Computed values

PW91 run on tetragonal NbTaC2 in P4/mmm finished: volume of the unit cell (4 atoms) = 44.87 Å³
DFT-LDA run on cubic Cu in Im-3m finished: unit-cell volume (2 atoms) = 21.78 Å³
r2SCAN meta-GGA run on tetragonal NbZnF6 in I4/m finished: volume of the unit cell = 440.6 Å³, number of atoms in the cell = 32
r2SCAN meta-GGA run on monoclinic SnBa2O3 in P2_1/c finished: unit cell volume (24 atoms) = 505.2 Å³
r2SCAN+rVV10 run on trigonal Li5Cs2Sb2 in P-3m1 finished: conventional cell volume = 286.3 Å³, number of atoms in the cell = 9
optB86b-vdW run on orthorhombic HgBa2S5 in Pnma finished: unit cell volume (Z = 4) = 870.4 Å³
r2SCAN meta-GGA run on monoclinic RhFe3YAs12 in P2_1/m finished: unit cell volume = 578.3 Å³, number of formula units Z = 2
HSE06 hybrid DFT run on H8N2ClF in F-43m finished: cell volume (48 atoms) = 384.3 Å³